Computed values

Calculations on MoPd₃ (I4/mmm, #139) with HSE06 yield a unit cell volume (Z = 2) of 117.0 Å³.

With r2SCAN+rVV10, we obtain for Na2Li2SrBi2 (R-3m) a unit cell volume (hexagonal axes, 21 atoms) of 581.1 Å³.

Calculations on PbZrO3 (P4mm) with AM05 yield a unit cell volume of 72.72 Å³ and a number of formula units Z of 1.

With r2SCAN, we obtain for ilmenite-type MgSiO₃ a unit cell volume (hexagonal axes, 30 atoms) of 262.8 Å³.